DFT results

crystal, space group, system, method, result
Sc5Co2IrIn2, P4/mbm, -, DFT (r2SCAN), calculated E_gap with SO coupling 0.00 eV
Ag12TeO7, R-3, -, hybrid DFT (HSE06), calculated E_gap with SO coupling 0.00 eV
Sc0.625Y0.375AlO3, Pnma, configurationally random alloy, hybrid DFT (HSE06), calculated E_gap with SO coupling 6.53 eV; calculated Eg (direct) 6.73 eV; calculated bowing constant of the band gap 1.82 eV
Hf2FeNi, P4/mmm, -, DFT (r2SCAN), calculated E_gap with SO coupling 0.00 eV